1. As1 Co1 F1 Mn1 [#14]: r2SCAN+rVV10 calculated energy band gap 0.00 eV
2. Co4 Cu1 Nb1 [#216]: OFR2 (remark: doubtful) spectral reflectance at 589 nm 60.92 %, real refractive index (589 nm) 3.293, 589 nm extinction coefficient 3.908, real refractive index (193 nm) 0.822, 193 nm extinction coefficient 2.165
3. Pt2CuAs [Fm-3m]: PET-OMat-S (machine-learned potential) lowest zone-center optical phonon frequency (negative if imaginary) 89.85 cm^-1
4. Cd5OTe4 [I-4m2]: GGA-PBEsol Debye characteristic temperature from elastic data 149.4 K
5. Ag3 Au1 Zn1 [#12]: r²SCAN product of resistivity and electron mean free path along the least favourable axis 12.4 ×10⁻¹⁶ Ω m²
6. Y2Pd2Ag [P4/mbm]: r²SCAN C11 118 GPa, C12 77.9 GPa, C13 76.7 GPa, C33 119 GPa, C44 36.8 GPa, C66 35.2 GPa
7. discandium carbide [#166]: r²SCAN average volume per atom 17.7 A^3/atom
8. Mg1 Pb2 S1 Se2 [#44], +0.75% strain applied along the [100] axis: GGA-PBEsol energy relative to the unstrained structure 0.310 meV atom⁻¹, uniaxial tensile stress (negative in compression) 0.532 GPa
9. Ca1 S3 Sn2 [#164]: r2SCAN+SOC spin-orbit-induced spin splitting in the valence band 0.00 meV, linear-in-k valence-band spin-splitting parameter 0.00 eV Å, conduction band spin-splitting energy 0.00 meV, k-linear conduction-band spin-splitting coefficient 0.00 eV Å
10. Cu2TiSe3 [C2/m], interstitial Cu, in the growth that favours it most: r2SCAN with HSE06 band edges formation energy E_f of the defect with charge +1 for a Fermi level at the top of the valence band -0.08 eV, formation energy E_f of the defect with charge 0 for a Fermi level at the top of the valence band 0.66 eV
11. chalcopyrite CdSiSb2: HSE06 average volume per atom 30.2 A^3/atom
12. tungsten dioxide [#33]: r2SCAN+U net magnetic moment μ 0.00 μ_B/atom
13. uranyl molybdate [#14]: HSE06 lattice contribution to the a-axis thermal conductivity at 300 K (HSE06 + BTE) 0.97 W m⁻¹ K⁻¹, lattice contribution to the thermal conductivity along b at 300 K (Boltzmann transport, HSE06 hybrid functional) 0.44 W m⁻¹ K⁻¹, HSE06 κ_ph(300 K) along the crystallographic c axis from the Peierls–Boltzmann equation 0.81 W m⁻¹ K⁻¹, phonon mean free path at 50% cumulative lattice thermal conductivity at 300 K (BTE, HSE06) 2.3 nm, HSE06-BTE average κ_lat at 300 K with no isotope scattering 0.72 W m⁻¹ K⁻¹, relative contribution of four-phonon processes to the scattering of heat-carrying modes at 300 K, from the Boltzmann transport equation with HSE06 49.6 %
14. Hf2Ga3Al [Cmmm]: r²SCAN product of resistivity and electron mean free path along the least favourable axis 25.3 ×10⁻¹⁶ Ω m²
15. In (110) (I4/mmm)/W (110) (Im-3m) interface, fit 2: r2SCAN+rVV10 work of separation per unit area 2.70 J/m², shortest film–substrate distance 2.82 Å, ΔΦ (In relative to W) -0.914 eV
16. C6H8NO3P [P21]: r2SCAN+rVV10 ΔE_f -0.57 eV/atom
17. Lu1 Pm1 Se3 [#63]: r2SCAN+rVV10 shifted to the HSE06 gap (remark: 4f levels left out) calculated excess of the optical onset over the energy gap 1.06 eV, optical absorption edge at 10 μm⁻¹ (direct transitions only) 2.91 eV, direct-transition absorption coefficient α(589 nm) 0.47 per μm, ideal solar cell efficiency for a 0.5 μm thick absorber with direct absorption only 9.1 %
18. As3 B4 Ga2 Sb3 [#156]: PBEsol+D3 (remark: doubtful: it includes the strain energy of another functional's geometry) ΔE_f 0.15 eV/atom
19. C3 In1 Lu1 N6 [#146]: HSE06 average volume per atom 14.8 A^3/atom
20. In1 Pd2 Sb1 [#187], Si-for-Sb substitution (SiSb), substituted fraction x = 1/8: rMS-RPBEl density of states within about 0.4 eV of the Fermi energy 0.456 states/eV per atom
21. Cs2 F6 Na1 Pu1 [#225]: r²SCAN energy separation to the next valence band of the same spin 0.20 eV
22. half-Heusler ZrRuSb, neutral Zr vacancy (VZr), zirconium-rich environment: r²SCAN net moment change 0.0 μ_B
23. Ta5Ru [C2/m], -3% uniaxial strain along [010]: GGA-PBEsol lowest zone-center optical phonon frequency (negative if imaginary) 119.5 cm^-1
24. chalcopyrite magnesium silicon arsenide, Nd-for-Mg substitution (NdMg), growth conditions giving the lowest defect formation energy: r2SCAN with HSE06 band edges defect formation energy at mid-gap 2.00 eV